First-principles data

crystal	symmetry	method	remark	result
half-Heusler TiNiGe	F-43m, No. 216	DFT-PBEsol	-	unit-cell volume 174.8 Å³; number of formula units Z 4
Mg3TaIr4	Im-3m, No. 229	DFT-r2SCAN	-	unit-cell volume 239.2 Å³; number of formula units Z 2
RbNbO3	Cm, No. 8	DFT-r2SCAN	-	unit-cell volume (10 atoms) 137.7 Å³
CuN3	I41/a	OFR2	-	unit-cell volume (Z = 8) 365.8 Å³
B-Ta2O5	C2/c	MACE-MPA-0 (machine-learned potential)	-	unit-cell volume 346.3 Å³; number of formula units Z 4
Pu	Fddd, No. 70	DFT-r2SCAN	-	unit-cell volume (8 atoms) 138.3 Å³
HfZrSnTe6	P3m1, No. 156	PBE+D3(BJ)	-	unit-cell volume (Z = 1) 264.4 Å³; volume per atom 29.38 Å³
MnIr2Ga	P4/mmm, No. 123	SevenNet-0 (machine-learned potential)	doubtful: it relaxed to a cell whose proportions differ from the given one's by over 8%	unit-cell volume (4 atoms) 56.14 Å³; volume per atom 14.04 Å³
C9H15CoNO7P2	Cc, No. 9	r2SCAN+rVV10	-	unit-cell volume 1247 Å³; number of atoms in the cell 140; volume per atom 8.910 Å³
MgAl2Se4	R-3m	BEEF-vdW	-	unit-cell volume (hexagonal axes) 538.4 Å³; number of atoms in the cell 21
LiRuPb2O6	R3	DFT-PBEsol	doubtful	unit-cell volume (hexagonal axes, Z = 3) 366.8 Å³
TaO2	Pa-3	SevenNet-l3i5 (machine-learned potential)	-	unit-cell volume (12 atoms) 131.5 Å³
Ag2Cr2SiS6	C2/m, No. 12	DFT-r2SCAN	-	unit-cell volume (22 atoms) 438.9 Å³
TaNbC2	P-6	DFT-PBE	-	unit-cell volume (12 atoms) 146.9 Å³
Au4Cu	R-3m	EAM (force field)	-	unit-cell volume (hexagonal axes) 235.0 Å³; number of formula units Z 3
Pt3AuAg	P-1	PET-OMat-S (machine-learned potential)	-	unit-cell volume 164.0 Å³; number of formula units Z 2; volume per atom 16.40 Å³
ZnCd3Se4	P-43m, No. 215	DFT (LDA)	-	unit-cell volume (8 atoms) 204.9 Å³
Ni3Pt4Si	I4/mmm, No. 139	DFT-r2SCAN	-	unit-cell volume 210.6 Å³; number of atoms in the cell 16; volume per atom 13.16 Å³
CoPd2Be3	P4/mmm, No. 123	DFT-r2SCAN	-	unit-cell volume 122.8 Å³; number of atoms in the cell 12; volume per atom 10.23 Å³
SrLaVO4	I4mm, No. 107	MACE-MPA-0 (machine-learned potential)	-	unit-cell volume 195.0 Å³; number of atoms in the cell 14; volume per atom 13.93 Å³
Ba3Gd2P4S16	Pbcn, No. 60	r2SCAN0	-	unit-cell volume 2558 Å³; number of formula units Z 4
PuV2O7	Pa-3	DFT-r2SCAN	-	unit-cell volume (40 atoms) 782.8 Å³; volume per atom 19.57 Å³
Cd3In2SnO8	Cm, No. 8	DFT (LDA)	-	unit-cell volume (Z = 2) 387.6 Å³
Cu3MoO6	P-1, No. 2	DFT-r2SCAN	-	unit-cell volume 243.0 Å³; number of atoms in the cell 20; volume per atom 12.15 Å³
hcp Ti	-	CHGNet 0.3.0 (machine-learned potential)	-	unit-cell volume (2 atoms) 34.87 Å³
Lu2MoWN6	R3, No. 146	DFT-HSE06	-	unit-cell volume (hexagonal axes) 364.1 Å³; number of formula units Z 3
Rh2O3	R-3c	r2SCANh	-	unit-cell volume (hexagonal axes) 313.8 Å³; number of atoms in the cell 30; volume per atom 10.46 Å³
r-BN	-	optB88-vdW	-	unit-cell volume (hexagonal axes, Z = 3) 53.75 Å³; volume per atom 8.958 Å³
Y2BiSb3O8Br2	I4mm, No. 107	DFT-r2SCAN	-	unit-cell volume (32 atoms) 531.4 Å³
Al7NSb6	I-4m2, No. 119	DFT-r2SCAN	-	unit-cell volume (28 atoms) 719.0 Å³
AlB3P4	P-43m, No. 215	GFN1-xTB (tight binding)	-	unit-cell volume (8 atoms) 114.7 Å³
K2NaScF6	P4/mmm	DFT-PBE	-	unit-cell volume (Z = 1) 160.9 Å³